Calculated properties

According to DFT (r2SCAN), NbFe4In [F-43m] has a C11 of 245 GPa, a C12 of 109 GPa and a C44 of 101 GPa. According to r2SCAN+U, Ni2InGeO6 [P1] has a C45 of -5.8 GPa, a C46 of -15.8 GPa and a C56 of -5.9 GPa. At the DFT (r2SCAN) level, Fe4Co [R-3m] shows a C11 of 347 GPa, a C12 of 124 GPa, a C13 of 119 GPa, a C33 of 304 GPa, a C44 of 90.7 GPa and a C14 of -32.3 GPa. According to r2SCAN+rVV10, Ba5LaTe6 [C2/m] has a C11 of 62.2 GPa, a C12 of 18.7 GPa, a C13 of 28.1 GPa, a C22 of 62.5 GPa, a C23 of 28.1 GPa and a C33 of 52.6 GPa. According to r2SCAN+rVV10, TaSeS [R3m] has a C11 of 184 GPa, a C12 of 58.9 GPa, a C13 of 7.4 GPa, a C33 of 48.2 GPa, a C44 of 10.7 GPa and a C14 of 2.3 GPa. According to DFT (r2SCAN), MnFeB3 [Cmcm] has a C44 of 202 GPa, a C55 of 168 GPa and a C66 of 156 GPa. According to DFT (r2SCAN), YZrCu4 [P4/mmm] has a C11 of 135 GPa, a C12 of 93.1 GPa, a C13 of 93.2 GPa, a C33 of 165 GPa, a C44 of 42.8 GPa and a C66 of 84.0 GPa. At the r2SCAN+rVV10 level, Zr2Se3S3 [Pm] shows a C44 of 17.1 GPa, a C55 of 7.1 GPa, a C66 of 30.9 GPa, a C15 of 0.3 GPa, a C25 of 1.3 GPa and a C35 of 2.6 GPa. According to DFT (r2SCAN), ordered Mg0.75Zn0.25O [Pmmm] has a C44 of 138 GPa, a C55 of 83.9 GPa and a C66 of 140 GPa. At the r2SCAN+U and HSE06 level, MnFe(PO4)2 [Pmc2_1] shows a C11 of 172 GPa, a C12 of 9.1 GPa, a C13 of -2.8 GPa, a C22 of 123 GPa, a C23 of 37.4 GPa and a C33 of 149 GPa. According to DFT (r2SCAN), CaCeReH6 [F-43m] has a C11 of 153 GPa, a C12 of 33.4 GPa and a C44 of 33.7 GPa. According to DFT (r2SCAN), Sr2Pd3CuGe4 [P-4m2] has a C11 of 145 GPa, a C12 of 43.0 GPa, a C13 of 65.1 GPa, a C33 of 115 GPa, a C44 of 40.2 GPa and a C66 of 26.5 GPa. At the DFT (r2SCAN) level, YScMg6 [P4/mmm] shows a C11 of 49.5 GPa, a C12 of 42.6 GPa, a C13 of 39.7 GPa, a C33 of 48.1 GPa, a C44 of 44.8 GPa and a C66 of 39.9 GPa. At the r2SCAN+U level, NaZr2TiF11 [C2/m] shows a C46 of -5.9 GPa. At the DFT (r2SCAN) level, CrRuAs [P-62m] shows a C11 of 306 GPa, a C12 of 123 GPa, a C13 of 120 GPa, a C33 of 249 GPa and a C44 of 85.4 GPa. According to DFT (r2SCAN), Sc2W3Si4 [Pnma] has a C44 of 133 GPa, a C55 of 106 GPa and a C66 of 101 GPa.